Calculated properties

Ta-Pd-Au compound TaPd6Au (No. 123) | r²SCAN | E_hull 0.0 meV atom⁻¹ | atomization energy per atom 4.86 eV atom⁻¹ | D(EF) 0.46 per eV per atom | bare linear specific-heat coefficient γb 8.64 mJ/(mol K²) | calculated density 13.7 g/cm^3 | formation enthalpy with spin-orbit coupling -0.364 eV atom⁻¹
Zr-Ti-Sn compound ZrTiSn (No. 189) | r²SCAN | E_hull 31 meV atom⁻¹ | atomization energy per atom 5.05 eV atom⁻¹ | D(EF) 0.63 per eV per atom | bare linear specific-heat coefficient γb 4.44 mJ/(mol K²) | calculated density 6.83 g/cm^3 | formation enthalpy with spin-orbit coupling -0.502 eV atom⁻¹
Ce2CrN3 (cerium chromium nitride) (No. 71) | r²SCAN | E_hull 0.0 meV atom⁻¹ | atomization energy per atom 5.78 eV atom⁻¹ | D(EF) 0.38 per eV per atom | bare linear specific-heat coefficient γb 5.34 mJ/(mol K²) | calculated density 7.59 g/cm^3
ZrNbB4 (zirconium niobium boride) (No. 71) | r²SCAN | E_hull 6 meV atom⁻¹ | atomization energy per atom 7.06 eV atom⁻¹ | D(EF) 0.24 per eV per atom | bare linear specific-heat coefficient γb 3.42 mJ/(mol K²) | calculated density 6.47 g/cm^3
Co-Ir compound CoIr (No. 10) | r²SCAN | E_hull 52 meV atom⁻¹ | atomization energy per atom 5.87 eV atom⁻¹ | D(EF) 1.02 per eV per atom | bare linear specific-heat coefficient γb 4.80 mJ/(mol K²) | calculated density 16.51 g/cm^3 | formation enthalpy with spin-orbit coupling 0.045 eV atom⁻¹
WMoBeB (Amm2) | r²SCAN | E_hull 0.0 meV atom⁻¹ | atomization energy per atom 6.32 eV atom⁻¹ | D(EF) 0.39 per eV per atom | bare linear specific-heat coefficient γb 3.68 mJ/(mol K²) | calculated density 11.52 g/cm^3 | formation enthalpy with spin-orbit coupling -0.409 eV atom⁻¹
Ca2Rh4PtB4 (calcium rhodium platinum boride) (No. 69) | r²SCAN | E_hull 0.0 meV atom⁻¹ | atomization energy per atom 5.85 eV atom⁻¹ | D(EF) 0.10 per eV per atom | bare linear specific-heat coefficient γb 2.5 mJ/(mol K²) | calculated density 8.02 g/cm^3 | formation enthalpy with spin-orbit coupling -0.724 eV atom⁻¹
PuRuSb (P-62m) | r²SCAN | E_hull 86 meV atom⁻¹ | atomization energy per atom 4.62 eV atom⁻¹ | D(EF) 0.83 per eV per atom | bare linear specific-heat coefficient γb 5.85 mJ/(mol K²) | calculated density 12.2 g/cm^3 | formation enthalpy with spin-orbit coupling -0.615 eV atom⁻¹
ScZrCoCu (F-43m) | r²SCAN | E_hull 55 meV atom⁻¹ | atomization energy per atom 4.82 eV atom⁻¹ | D(EF) 0.59 per eV per atom | bare linear specific-heat coefficient γb 5.60 mJ/(mol K²) | calculated density 6.48 g/cm^3
Mg3Si2 (magnesium silicide) (No. 15) | r²SCAN | E_hull 146 meV atom⁻¹ | atomization energy per atom 2.93 eV atom⁻¹ | D(EF) 0.22 per eV per atom | bare linear specific-heat coefficient γb 2.60 mJ/(mol K²) | calculated density 2.25 g/cm^3
Sr2Pt3Al5 (Cmc21) | r²SCAN | E_hull 139 meV atom⁻¹ | atomization energy per atom 4.68 eV atom⁻¹ | D(EF) 0.46 per eV per atom | bare linear specific-heat coefficient γb 10.9 mJ/(mol K²) | calculated density 7.51 g/cm^3 | formation enthalpy with spin-orbit coupling -0.809 eV atom⁻¹
Sc-Ru-Sn compound ScRu2Sn (No. 123) | r²SCAN | E_hull 0.0 meV atom⁻¹ | atomization energy per atom 5.51 eV atom⁻¹ | D(EF) 0.43 per eV per atom | bare linear specific-heat coefficient γb 4.04 mJ/(mol K²) | calculated density 9.39 g/cm^3 | formation enthalpy with spin-orbit coupling -0.538 eV atom⁻¹
AgCo3Pd2Se8 (silver cobalt palladium selenide) (No. 160) | r²SCAN | E_hull 14 meV atom⁻¹ | atomization energy per atom 3.57 eV atom⁻¹ | D(EF) 0.46 per eV per atom | bare linear specific-heat coefficient γb 15.1 mJ/(mol K²) | calculated density 6.95 g/cm^3
CsRb2Te2 (cesium rubidium telluride) (No. 63) | r2SCAN+rVV10 | E_hull 75 meV atom⁻¹ | atomization energy per atom 2.59 eV atom⁻¹ | D(EF) 0.07 per eV per atom | bare linear specific-heat coefficient γb 0.85 mJ/(mol K²) | calculated density 3.85 g/cm^3 | formation enthalpy with spin-orbit coupling -1.092 eV atom⁻¹
V4WFe (P4/mmm) | r²SCAN | E_hull 5 meV atom⁻¹ | atomization energy per atom 5.30 eV atom⁻¹ | D(EF) 0.69 per eV per atom | bare linear specific-heat coefficient γb 9.84 mJ/(mol K²) | calculated density 9.14 g/cm^3 | formation enthalpy with spin-orbit coupling -0.076 eV atom⁻¹
La3Y2NbN6 (lanthanum yttrium niobium nitride) (No. 12) | r²SCAN | E_hull 62 meV atom⁻¹ | atomization energy per atom 6.19 eV atom⁻¹ | D(EF) 0.23 per eV per atom | bare linear specific-heat coefficient γb 6.6 mJ/(mol K²) | calculated density 6.98 g/cm^3
Zr3SiC2 (No. 194) | r²SCAN | E_hull 76 meV atom⁻¹ | atomization energy per atom 7.08 eV atom⁻¹ | D(EF) 0.28 per eV per atom | bare linear specific-heat coefficient γb 4.02 mJ/(mol K²) | calculated density 5.93 g/cm^3
Zr3CSe3 (No. 11) | r²SCAN | E_hull 21 meV atom⁻¹ | atomization energy per atom 6.06 eV atom⁻¹ | D(EF) 0.24 per eV per atom | bare linear specific-heat coefficient γb 3.92 mJ/(mol K²) | calculated density 6.18 g/cm^3
K2Tl2Te2Se (C2/m) | r2SCAN+rVV10 | E_hull 59 meV atom⁻¹ | atomization energy per atom 2.75 eV atom⁻¹ | D(EF) 0.03 per eV per atom | bare linear specific-heat coefficient γb 0.49 mJ/(mol K²) | calculated density 5.19 g/cm^3 | formation enthalpy with spin-orbit coupling -0.702 eV atom⁻¹
La-Ru-Ga compound LaRuGa4 (No. 63) | r²SCAN | E_hull 105 meV atom⁻¹ | atomization energy per atom 4.12 eV atom⁻¹ | D(EF) 0.44 per eV per atom | bare linear specific-heat coefficient γb 6.24 mJ/(mol K²) | calculated density 7.50 g/cm^3
LaY3 (P-6m2) | r²SCAN | E_hull 29 meV atom⁻¹ | atomization energy per atom 4.04 eV atom⁻¹ | D(EF) 1.21 per eV per atom | bare linear specific-heat coefficient γb 11.40 mJ/(mol K²) | calculated density 4.83 g/cm^3
La2YHfN4 (lanthanum yttrium hafnium nitride) (No. 10) | r²SCAN | E_hull 39 meV atom⁻¹ | atomization energy per atom 6.41 eV atom⁻¹ | D(EF) 0.17 per eV per atom | bare linear specific-heat coefficient γb 3.28 mJ/(mol K²) | calculated density 8.13 g/cm^3 | formation enthalpy with spin-orbit coupling -1.723 eV atom⁻¹
Eu-Mg-Zn compound EuMgZn (No. 189) | r²SCAN | E_hull 2 meV atom⁻¹ | atomization energy per atom 2.01 eV atom⁻¹ | D(EF) 0.90 per eV per atom | bare linear specific-heat coefficient γb 6.39 mJ/(mol K²) | calculated density 5.29 g/cm^3
Ca2Sn2As3 (calcium tin arsenide) (No. 12) | r2SCAN+rVV10 | E_hull 87 meV atom⁻¹ | atomization energy per atom 3.68 eV atom⁻¹ | D(EF) 0.20 per eV per atom | bare linear specific-heat coefficient γb 3.22 mJ/(mol K²) | calculated density 4.74 g/cm^3 | formation enthalpy with spin-orbit coupling -0.740 eV atom⁻¹
Sc-Cu-Zn compound ScCu2Zn5 (No. 71) | r²SCAN | E_hull 61 meV atom⁻¹ | atomization energy per atom 2.58 eV atom⁻¹ | D(EF) 0.35 per eV per atom | bare linear specific-heat coefficient γb 6.64 mJ/(mol K²) | calculated density 7.10 g/cm^3
tetragonal Ta5Si3 | r²SCAN | E_hull 53 meV atom⁻¹ | atomization energy per atom 7.34 eV atom⁻¹ | D(EF) 0.42 per eV per atom | bare linear specific-heat coefficient γb 7.84 mJ/(mol K²) | calculated density 13.01 g/cm^3 | formation enthalpy with spin-orbit coupling -0.632 eV atom⁻¹; vs lab value: density = 13.06 g/cm³ (given as specific gravity), formation enthalpy = -335 kJ/mol (298 K)
CePr3Pm2N6 (cerium praseodymium promethium nitride) (No. 12) | r²SCAN | E_hull 0.0 meV atom⁻¹ | D(EF) 0.23 per eV per atom | bare linear specific-heat coefficient γb 6.5 mJ/(mol K²) | calculated density 7.65 g/cm^3
Ag2Sb (silver antimonide) (No. 12) | r²SCAN | E_hull 102 meV atom⁻¹ | atomization energy per atom 2.66 eV atom⁻¹ | D(EF) 0.33 per eV per atom | bare linear specific-heat coefficient γb 2.37 mJ/(mol K²) | calculated density 9.06 g/cm^3 | formation enthalpy with spin-orbit coupling 0.103 eV atom⁻¹
Rb3TlCd2F9 (rubidium thallium cadmium fluoride) (No. 164) | r²SCAN | E_hull 61 meV atom⁻¹ | atomization energy per atom 3.52 eV atom⁻¹ | D(EF) 0.18 per eV per atom | bare linear specific-heat coefficient γb 6.1 mJ/(mol K²) | calculated density 5.21 g/cm^3 | formation enthalpy with spin-orbit coupling -2.546 eV atom⁻¹
Ti-Mo-Zn compound Ti2MoZn (No. 123) | r²SCAN | E_hull 31 meV atom⁻¹ | atomization energy per atom 4.30 eV atom⁻¹ | D(EF) 0.92 per eV per atom | bare linear specific-heat coefficient γb 8.64 mJ/(mol K²) | calculated density 6.94 g/cm^3
Hf4Mn3Ir (Pmmm) | r²SCAN | E_hull 129 meV atom⁻¹ | atomization energy per atom 5.57 eV atom⁻¹ | D(EF) 1.08 per eV per atom | bare linear specific-heat coefficient γb 20.40 mJ/(mol K²) | calculated density 12.71 g/cm^3 | formation enthalpy with spin-orbit coupling -0.295 eV atom⁻¹
Ba7PtAu4 (Cm) | r²SCAN | E_hull 21 meV atom⁻¹ | atomization energy per atom 3.50 eV atom⁻¹ | D(EF) 0.64 per eV per atom | bare linear specific-heat coefficient γb 18.0 mJ/(mol K²) | calculated density 6.80 g/cm^3 | formation enthalpy with spin-orbit coupling -0.679 eV atom⁻¹